According to DFT-r2SCAN, Ca8MgN4 (I4/m) has a principal EFG component Vzz at the Mg site of 0.94 ×10²¹ V/m², a (Vxx − Vyy)/Vzz at the Mg site of 0.00, a Mg quadrupolar coupling magnitude of 4.54 MHz, a highest NQR transition frequency for Mg of 1.36 MHz, a principal EFG component Vzz at the N site of -1.20 ×10²¹ V/m² and a (Vxx − Vyy)/Vzz at the N site of 0.50. At the DFT-r2SCAN level, Co6RhPt (P-6m2) shows a principal EFG component Vzz at the Rh site of -0.51 ×10²¹ V/m² and a (Vxx − Vyy)/Vzz at the Rh site of 0.00. At the DFT-r2SCAN level, Sr2MnRh4Sb3 (P-4m2) shows a principal EFG component Vzz at the Sr site of 1.27 ×10²¹ V/m², a (Vxx − Vyy)/Vzz at the Sr site of 0.13, a Sr quadrupolar coupling magnitude of 9.39 MHz, a highest NQR transition frequency for Sr of 1.56 MHz, a principal EFG component Vzz at the Mn site of 2.58 ×10²¹ V/m² and a (Vxx − Vyy)/Vzz at the Mn site of 0.00. At the DFT-r2SCAN level, ZrNi2Ir (P4/mmm) shows a principal EFG component Vzz at the Zr site of 3.26 ×10²¹ V/m², a (Vxx − Vyy)/Vzz at the Zr site of 0.00, a Zr quadrupolar coupling magnitude of 13.9 MHz, a highest NQR transition frequency for Zr of 4.16 MHz and a principal EFG component Vzz at the Ni site of 1.34 ×10²¹ V/m². According to DFT-r2SCAN, LaAu4Cd2 (I4/mmm) has a principal EFG component Vzz at the La site of -2.15 ×10²¹ V/m², a (Vxx − Vyy)/Vzz at the La site of 0.00, a La quadrupolar coupling magnitude of 10.7 MHz, a highest NQR transition frequency for La of 2.29 MHz and a (Vxx − Vyy)/Vzz at the Cd site of 0.00. According to r2SCAN+U+rVV10, Cs2KCr2Br7 (I4/mmm) has a principal EFG component Vzz at the Cs site of -0.02 ×10²¹ V/m², a principal EFG component Vzz at the K site of 0.03 ×10²¹ V/m², a principal EFG component Vzz at the Cr site of -0.81 ×10²¹ V/m², a (Vxx − Vyy)/Vzz at the Cr site of 0.00, a Cr quadrupolar coupling magnitude of 2.94 MHz and a highest NQR transition frequency for Cr of 1.47 MHz. According to DFT-r2SCAN, Sc4CoRu2Ga (R-3m) has a principal EFG component Vzz at the Co site of 0.87 ×10²¹ V/m², a (Vxx − Vyy)/Vzz at the Co site of 0.06, a Co quadrupolar coupling magnitude of 8.82 MHz, a highest NQR transition frequency for Co of 1.89 MHz, a principal EFG component Vzz at the Ru site of -0.99 ×10²¹ V/m² and a (Vxx − Vyy)/Vzz at the Ru site of 0.36. At the r2SCAN+U level, AgCuPdF6 (P42nm) shows a principal EFG component Vzz at the Ag site of 10.5 ×10²¹ V/m², a (Vxx − Vyy)/Vzz at the Ag site of 0.27, a principal EFG component Vzz at the Cu site of 25.2 ×10²¹ V/m², a (Vxx − Vyy)/Vzz at the Cu site of 0.16, a Cu quadrupolar coupling magnitude of 134 MHz and a highest NQR transition frequency for Cu of 67.4 MHz. According to DFT-r2SCAN, Li3YS3 (R-3) has a principal EFG component Vzz at the Li site of -0.039 ×10²¹ V/m², a (Vxx − Vyy)/Vzz at the Li site of 0.50, a Li quadrupolar coupling magnitude of 0.038 MHz, a highest NQR transition frequency for Li of 0.020 MHz, a principal EFG component Vzz at the Y site of -1.06 ×10²¹ V/m² and a (Vxx − Vyy)/Vzz at the Y site of 0.00. According to DFT-r2SCAN, Hg4CdF12 (I4/mmm) has a principal EFG component Vzz at the Cd site of -1.29 ×10²¹ V/m² and a (Vxx − Vyy)/Vzz at the Cd site of 0.00. At the DFT-r2SCAN level, MgZrInGa (Pmmm) shows a principal EFG component Vzz at the Ga site of 8.35 ×10²¹ V/m², a (Vxx − Vyy)/Vzz at the Ga site of 0.73, a Ga quadrupolar coupling magnitude of 34.5 MHz and a highest NQR transition frequency for Ga of 18.7 MHz. According to DFT-r2SCAN, LaY2Pd (Cmcm) has a principal EFG component Vzz at the La site of -7.99 ×10²¹ V/m², a (Vxx − Vyy)/Vzz at the La site of 0.22, a La quadrupolar coupling magnitude of 39.8 MHz, a highest NQR transition frequency for La of 8.48 MHz, a principal EFG component Vzz at the Y site of 1.52 ×10²¹ V/m² and a (Vxx − Vyy)/Vzz at the Y site of 0.61. At the DFT-r2SCAN level, YAu2ZnGa (I-4m2) shows a principal EFG component Vzz at the Y site of 7.73 ×10²¹ V/m², a (Vxx − Vyy)/Vzz at the Y site of 0.00, a principal EFG component Vzz at the Zn site of -3.32 ×10²¹ V/m², a (Vxx − Vyy)/Vzz at the Zn site of 0.00, a Zn quadrupolar coupling magnitude of 9.79 MHz and a highest NQR transition frequency for Zn of 2.94 MHz. According to DFT-r2SCAN, BaIn2O4 (Pnma) has a principal EFG component Vzz at the Ba site of -12.6 ×10²¹ V/m², a (Vxx − Vyy)/Vzz at the Ba site of 0.83, a Ba quadrupolar coupling magnitude of 71.9 MHz and a highest NQR transition frequency for Ba of 39.9 MHz. According to DFT-r2SCAN, 1:2 ordered perovskite barium calcium niobate has a principal EFG component Vzz at the Ca site of -1.25 ×10²¹ V/m², a (Vxx − Vyy)/Vzz at the Ca site of 0.00, a Ca quadrupolar coupling magnitude of 1.24 MHz, a highest NQR transition frequency for Ca of 0.265 MHz, a principal EFG component Vzz at the Nb site of 1.46 ×10²¹ V/m² and a (Vxx − Vyy)/Vzz at the Nb site of 0.00. According to DFT-r2SCAN, brownmillerite Sr2In2O5 (Ima2) has a principal EFG component Vzz at the Sr site of -4.39 ×10²¹ V/m², a (Vxx − Vyy)/Vzz at the Sr site of 0.74, a Sr quadrupolar coupling magnitude of 32.4 MHz and a highest NQR transition frequency for Sr of 5.15 MHz.